DFT results

[PET-OMat-S (machine-learned potential)] Na3LiS4 (P3m1): unit cell volume (16 atoms) = 339.3 Å³
[PET-MAD-S 1.6 (machine-learned potential)] cubic inverse perovskite Ca3SiO: conventional cell volume = 103.3 Å³, number of atoms in the cell = 5
[DFT (r2SCAN)] tetragonal CaCo2Ge2 (I4/mmm): unit cell volume (10 atoms) = 164.4 Å³
[GFN1-xTB (tight binding)] trigonal Ga6Al2P7As (P3m1): conventional cell volume = 356.9 Å³, number of formula units Z = 1, volume per atom = 22.31 Å³